Computed values

Formula, Symmetry, Functional, Result
Au2SbTe, R-3m, r2SCAN, average partial charge on gold by Bader partitioning -0.39 e; average partial charge on antimony by Bader partitioning 0.64 e; average partial charge on tellurium by Bader partitioning 0.14 e
Ca4NTe2, I4/mmm, r2SCAN+rVV10, average partial charge on calcium by Bader partitioning 1.36 e; average partial charge on nitrogen by Bader partitioning -2.03 e; average partial charge on tellurium by Bader partitioning -1.70 e
PrCo2Ge2, I4/mmm, r2SCAN, average partial charge on praseodymium by Bader partitioning 1.56 e; average partial charge on cobalt by Bader partitioning -0.23 e; average partial charge on germanium by Bader partitioning -0.55 e
Ag3Au4Zn2, C2/m, r2SCAN, average partial charge on silver by Bader partitioning 0.11 e; average partial charge on gold by Bader partitioning -0.38 e; average partial charge on zinc by Bader partitioning 0.59 e
La8SiTe4S3, R-3m, r2SCAN+rVV10, average partial charge on lanthanum by Bader partitioning 1.53 e; average partial charge on silicon by Bader partitioning -2.01 e; average partial charge on tellurium by Bader partitioning -1.35 e; average partial charge on sulfur by Bader partitioning -1.60 e
Zr3Cu4Si4, Immm, r2SCAN, average partial charge on zirconium by Bader partitioning 1.53 e; average partial charge on copper by Bader partitioning -0.40 e; average partial charge on silicon by Bader partitioning -0.75 e
LuRh4B4, I41/acd, r2SCAN, average partial charge on lutetium by Bader partitioning 1.82 e; average partial charge on rhodium by Bader partitioning -0.35 e; average partial charge on boron by Bader partitioning -0.11 e
BaCa2Bi2O7, I4/mmm, r2SCAN, average partial charge on barium by Bader partitioning 1.64 e; average partial charge on calcium by Bader partitioning 1.55 e; average partial charge on bismuth by Bader partitioning 2.17 e; average partial charge on oxygen by Bader partitioning -1.30 e